First-principles data

Within r²SCAN, Cs4SnCl6 in R-3c is found to have a unit cell volume (hexagonal axes, Z = 6) of 2518 Å³ and a volume per atom of 38.15 Å³.

Within r2SCAN+D4, Ba2SrCaBi2Br2 in R3m is found to have a unit cell volume (hexagonal axes) of 977.7 Å³, a number of formula units Z of 3 and a volume per atom of 40.74 Å³.

Within PBE, MgCo6Ge2Si4 in P6/mmm is found to have a unit-cell volume of 160.5 Å³ and a number of atoms in the cell of 13.

Within HSE06, ScAuC2 in Amm2 is found to have a cell volume of 110.5 Å³ and a number of formula units Z of 2.

NiTcO3 in R-3 was studied in r2SCAN+U, where its cell volume (hexagonal axes, Z = 6) equals 313.2 Å³ and its volume per atom equals 10.44 Å³.

Within r2SCAN+rVV10, GdCuSnTe3 in Cmcm is found to have a conventional cell volume of 683.3 Å³ and a number of atoms in the cell of 24.

Within r²SCAN, NaNb8C6S4 in P2/m is found to have a conventional cell volume (Z = 1) of 270.9 Å³.

Within MACE-MPA-0 (machine-learned potential), CeAsS in P4/nmm is found to have a unit cell volume of 130.8 Å³ and a number of formula units Z of 2.

half-Heusler MnIrSn was studied in B3LYP, where its cell volume V equals 243.7 Å³ and its number of formula units Z equals 4.

La2V2O7 in Fd-3m was studied in PBEsol, where its unit cell volume equals 1082 Å³, its number of formula units Z equals 8 and its volume per atom equals 12.30 Å³.

Ca3MnAsF5 in P63mc was studied in r2SCAN+U, where its cell volume equals 321.0 Å³, its number of formula units Z equals 2 and its volume per atom equals 16.05 Å³.

ZrPtGa in P63/mmc was studied in r2SCAN+SOC, where its unit cell volume equals 102.9 Å³ and its number of atoms in the cell equals 6.